First-principles data

According to r2SCAN+rVV10, TaAg₃Te₄ (space group P4̄3m) (T = 300 K) has a frequency at 50% cumulative lattice thermal conductivity of 17 cm⁻¹ and a frequency at 90% cumulative lattice thermal conductivity of 36 cm⁻¹.